DFT results

- film of tetragonal Tb2O2Te(103) on cubic SiGe(110): r2SCAN+rVV10 with HSE06 band edges (remark: 4f levels left out) valence offset (film less substrate) -1.01 eV, conduction offset (film less substrate) -0.25 eV
- film of hexagonal SrAgP(0001) on cubic Si(111), fit 2: r2SCAN+rVV10 with HSE06 band edges valence offset (film less substrate) 0.308 eV, conduction offset (film less substrate) 0.135 eV
- Pm-3m SrTiO3(110) on R-3m B6As(01-12): r2SCAN+rVV10 with HSE06 band edges valence offset (film less substrate) -1.94 eV, conduction offset (film less substrate) -1.99 eV
- film of InSe(0001) (P-6m2) on tetragonal K2PdCl4(100): r2SCAN+rVV10 with HSE06 band edges valence offset (film less substrate) 0.47 eV, conduction offset (film less substrate) -1.48 eV
- P-62m SrP(10-10) on P4mm BaTiO3(100): r2SCAN+rVV10 with HSE06 band edges valence offset (film less substrate) 3.19 eV, conduction offset (film less substrate) 1.04 eV
- F-43m CdS(110) on P-4m2 AlInP2(100) [zincblende (110)]: r2SCAN+rVV10 with HSE06 band edges valence offset (film less substrate) -0.911 eV, conduction offset (film less substrate) -0.987 eV
- film of tetragonal CdSnP2(110) on tetragonal ZnSnP2(110): r2SCAN+rVV10 (remark: not checked against measurements) valence offset (film less substrate) -0.04 eV, conduction offset (film less substrate) -0.49 eV
- film of orthorhombic MgGeN2(010) on orthorhombic BiGaO3(001): r2SCAN+rVV10 with HSE06 band edges valence offset (film less substrate) 0.00 eV, conduction offset (film less substrate) 1.23 eV
- film of cubic Y2Ti2O7(100) on orthorhombic Ag2BaSnS4(001): r2SCAN+rVV10 with HSE06 band edges valence offset (film less substrate) -2.21 eV, conduction offset (film less substrate) 0.968 eV
- R-3m Ba2PCl(0001) on Fd-3m Si(111), fit 3: r2SCAN+rVV10 with HSE06 band edges valence offset (film less substrate) -0.0982 eV, conduction offset (film less substrate) 0.601 eV
- film of tetragonal SnO2(100) on cubic InSb(110): r2SCAN+rVV10 with HSE06 band edges valence offset (film less substrate) -3.10 eV, conduction offset (film less substrate) -0.34 eV
- film of cubic MgS(100) on orthorhombic AlGaN2(100) [wurtzite (11-20)]: r2SCAN+rVV10 with HSE06 band edges valence offset (film less substrate) -0.01 eV, conduction offset (film less substrate) -0.56 eV
- film of cubic RuTe2(110) on tetragonal ZrO2(100): r2SCAN+rVV10 with HSE06 band edges valence offset (film less substrate) 3.01 eV, conduction offset (film less substrate) -1.98 eV
- film of tetragonal Si3Ge(112) [diamond structure (110)] on cubic ZnS(110): HSE06 (remark: not checked against measurements) valence offset (film less substrate) 2.03 eV, conduction offset (film less substrate) -0.54 eV
- film of cubic KCl(110) on orthorhombic BaSiN2(010): r2SCAN+rVV10 with HSE06 band edges valence offset (film less substrate) -4.15 eV, conduction offset (film less substrate) -1.69 eV
- film of cubic ZnTe(100) on cubic CdSe(100), fit 3: r2SCAN+rVV10 with HSE06 band edges valence offset (film less substrate) 0.82 eV; vs experimental value: the interface of ZnTe with CdSe: valence band offset = 0.7 eV (ZnTe's edge is the higher, derived from conduction offset and gaps)
- film of tetragonal SnO(001) on orthorhombic Ca3Ti2O7(100): r2SCAN+rVV10 with HSE06 band edges valence offset (film less substrate) 1.00 eV, conduction offset (film less substrate) -2.79 eV
- film of rhombohedral CsGeI3(11-20) on orthorhombic MoO3(100): r2SCAN+rVV10 with HSE06 band edges valence offset (film less substrate) 3.41 eV, conduction offset (film less substrate) 1.28 eV
- film of tetragonal ZnSiAs2(101) on tetragonal ZnGeP2(101), fit 2: HSE06 (remark: not checked against measurements) valence offset (film less substrate) 0.29 eV, conduction offset (film less substrate) 0.12 eV
- film of monoclinic Zn2V2O7(110) on hexagonal Al5C3N(0001): r2SCAN+rVV10 with HSE06 band edges valence offset (film less substrate) -2.59 eV, conduction offset (film less substrate) -1.44 eV
- film of rhombohedral RbLuSe2(10-11) on orthorhombic ScAlN2(010) [wurtzite (10-10)]: r2SCAN+rVV10 with HSE06 band edges valence offset (film less substrate) -1.19 eV, conduction offset (film less substrate) -2.74 eV
- Pnnm OsSb2(010) on Fddd Sc2S3(001): r2SCAN+rVV10 with HSE06 band edges valence offset (film less substrate) 0.71 eV, conduction offset (film less substrate) -0.34 eV
- film of cubic CdSe(110) on tetragonal CdSnAs2(110): r2SCAN+rVV10 with HSE06 band edges (remark: not checked against measurements) valence offset (film less substrate) -0.85 eV, conduction offset (film less substrate) 0.35 eV
- C2/c Y2GeO5(110) on Fmmm Rb2P3(111): r2SCAN+rVV10 with HSE06 band edges valence offset (film less substrate) -3.22 eV, conduction offset (film less substrate) 1.29 eV
- film of hexagonal MoSe2(0001) on monoclinic Al2O3(100): r2SCAN+rVV10 with HSE06 band edges valence offset (film less substrate) 2.48 eV, conduction offset (film less substrate) -2.76 eV
- P63mc BeO(10-10) on P-3m1 TiS2(0001): r2SCAN+rVV10 with HSE06 band edges valence offset (film less substrate) -2.33 eV, conduction offset (film less substrate) 6.65 eV
- film of tetragonal SrO2(001) on rhombohedral Al2O3(01-12): r2SCAN+rVV10 with HSE06 band edges valence offset (film less substrate) 0.326 eV, conduction offset (film less substrate) -3.17 eV
- film of monoclinic Ba2ZnO3(010) on orthorhombic Rh2S3(100): r2SCAN+rVV10 with HSE06 band edges valence offset (film less substrate) -0.57 eV, conduction offset (film less substrate) 2.75 eV
- film of cubic RbCl(100) on tetragonal SnO2(100), fit 2: r2SCAN+rVV10 with HSE06 band edges valence offset (film less substrate) -0.405 eV, conduction offset (film less substrate) 3.03 eV
- P42/mnm TiO2(110) on I-42d CdGeAs2(101): r2SCAN+rVV10 with HSE06 band edges valence offset (film less substrate) -2.80 eV, conduction offset (film less substrate) 0.116 eV
- film of rhombohedral ZnSnF6(01-12) on tetragonal AgGaTe2(101): r2SCAN+rVV10 with HSE06 band edges valence offset (film less substrate) -5.47 eV, conduction offset (film less substrate) -0.20 eV
- F-43m LiZnP(110) on Fd-3m Ge(110): r2SCAN+rVV10 with HSE06 band edges valence offset (film less substrate) -0.793 eV, conduction offset (film less substrate) 0.388 eV